{"compound": "Ni2PtF6", "space_group": "P42/mnm", "method": "r2SCAN+U", "unit cell volume [Å³]": 222.1, "number of formula units Z": 2}
{"compound": "tetragonal Zr₂Rh₅ZnB₂", "space_group": "P4/mbm, #127", "method": "DFT-r2SCAN", "unit cell volume [Å³]": 268.0, "number of formula units Z": 2}
{"compound": "triclinic Li₂MnC₂O₇F", "space_group": "P-1, #2", "method": "r2SCAN+U", "unit cell volume [Å³]": 256.6, "number of atoms in the cell": 26}
{"compound": "CdMoF6", "space_group": "R-3", "method": "PET-OMat-S (machine-learned potential)", "unit cell volume (hexagonal axes) [Å³]": 406.1, "number of formula units Z": 3}
{"compound": "Yb2AsI", "space_group": "R-3m", "method": "DFT-r2SCAN", "unit cell volume (hexagonal axes, Z = 3) [Å³]": 348.4}
{"compound": "Sn2Ge3C", "space_group": "Imm2", "method": "DFT (LDA)", "unit cell volume (12 atoms) [Å³]": 251.1, "volume per atom [Å³]": 20.92}
{"compound": "monoclinic Rb₄Pd₃Ni₃S₈", "space_group": "C2, #5", "method": "DFT-PBE", "unit cell volume (Z = 2) [Å³]": 891.7, "volume per atom [Å³]": 24.77}
{"compound": "Pb6ZnSe7", "space_group": "I4/mmm", "method": "DFT-HSE06", "unit cell volume (28 atoms) [Å³]": 799.6}
{"compound": "tetragonal Ti₃Mo₄", "space_group": "I4/mmm, #139", "method": "DFT-r2SCAN", "unit cell volume (14 atoms) [Å³]": 223.6}
{"compound": "CaCu2O4", "space_group": "I41/a", "method": "DFT-HSE06", "unit cell volume (Z = 4) [Å³]": 306.6, "volume per atom [Å³]": 10.95}
{"compound": "Ti47MoIn16", "space_group": "Cm", "method": "DFT-r2SCAN", "unit cell volume [Å³]": 2337, "number of formula units Z": 2}
{"compound": "orthorhombic TiPd₅", "space_group": "Cmmm, #65", "method": "mBEEF", "unit cell volume [Å³]": 175.8, "number of formula units Z": 2, "volume per atom [Å³]": 14.65}
{"compound": "BaPt2In9", "space_group": "P6/mmm", "method": "DFT-r2SCAN", "unit cell volume (Z = 1) [Å³]": 309.1}
{"compound": "orthorhombic LaCuZn", "space_group": "Pnma, #62", "method": "DFT-r2SCAN", "unit cell volume [Å³]": 250.0, "number of formula units Z": 4}
{"compound": "orthorhombic Y₂Ni₂Al", "space_group": "Immm, #71", "method": "DFT-r2SCAN", "unit cell volume [Å³]": 186.9, "number of atoms in the cell": 10}
{"compound": "orthorhombic SrCaAg₂Zn₂Si₄", "space_group": "C222, #21", "method": "MACE-MPA-0 (machine-learned potential)", "unit cell volume [Å³]": 388.1, "number of formula units Z": 2}
{"compound": "trigonal Y₃ScC₂Se₂", "space_group": "P3m1, #156", "method": "PET-OMat-S (machine-learned potential)", "unit cell volume [Å³]": 154.9, "number of formula units Z": 1}
{"compound": "cubic InBr", "space_group": "Fm-3m, #225", "method": "DFT-PBEsol", "unit cell volume (8 atoms) [Å³]": 273.3}
{"compound": "monoclinic Ti₄Ge₇MoF₃₂", "space_group": "Pm, #6", "method": "r2SCAN+U+rVV10", "unit cell volume [Å³]": 650.3, "number of atoms in the cell": 44, "volume per atom [Å³]": 14.78}
{"compound": "orthorhombic Ti₅WRu₆", "space_group": "Immm, #71", "method": "PET-OMat-S (machine-learned potential)", "unit cell volume [Å³]": 352.7, "number of formula units Z": 2}
{"compound": "triclinic La₁₂TiV₁₃O₄₂", "space_group": "P1, #1", "method": "DFT-r2SCAN", "unit cell volume (Z = 1) [Å³]": 815.3}
{"compound": "monoclinic LiMnW₂O₈", "space_group": "C2/c, #15", "method": "r2SCAN+U", "unit cell volume [Å³]": 518.4, "number of formula units Z": 4}
{"compound": "orthorhombic Ta₂NbMn₃Co₃Ga₃", "space_group": "Imm2, #44", "method": "DFT-PBEsol", "unit cell volume (Z = 2) [Å³]": 303.7}
{"compound": "orthorhombic Zn₂GeAs₄", "space_group": "Pnma, #62", "method": "DFT-r2SCAN", "unit cell volume [Å³]": 607.6, "number of formula units Z": 4, "volume per atom [Å³]": 21.70}
{"compound": "monoclinic Cs₂Nd₂PaS₆", "space_group": "C2/m, #12", "method": "r2SCAN+rVV10", "unit cell volume (Z = 2) [Å³]": 726.7}
{"compound": "cubic MnNi₃Se₄", "space_group": "P-43m, #215", "method": "MACE-MPA-0 (machine-learned potential)", "unit cell volume [Å³]": 155.5, "number of formula units Z": 1}
{"compound": "hexagonal Ho₃Co₁₁B₄", "space_group": "P6/mmm, #191", "method": "DFT-r2SCAN", "unit cell volume [Å³]": 210.1, "number of formula units Z": 1, "volume per atom [Å³]": 11.67}
{"compound": "tetragonal WO₂", "space_group": "P4₂/mnm, #136", "method": "r2SCAN+U", "unit cell volume (Z = 2) [Å³]": 70.08}
{"compound": "monoclinic TaNb₂Al₉", "space_group": "C2/m, #12", "method": "DFT-PBEsol", "unit cell volume [Å³]": 374.4, "number of formula units Z": 2, "volume per atom [Å³]": 15.60}
{"compound": "huntite (CaMg₃(CO₃)₄)", "method": "DFT-r2SCAN", "unit cell volume (hexagonal axes) [Å³]": 608.4, "number of formula units Z": 3}
{"compound": "beta-tin Si", "space_group": "I4₁/amd, #141", "method": "DFT (LDA)", "unit cell volume (4 atoms) [Å³]": 59.65, "volume per atom [Å³]": 14.91}
{"compound": "Ti3WCu3", "space_group": "R3m", "method": "SevenNet-0 (machine-learned potential)", "remark": "doubtful: it relaxed to a cell whose proportions differ from the given one's by over 8%", "unit cell volume (hexagonal axes) [Å³]": 312.8, "number of formula units Z": 3}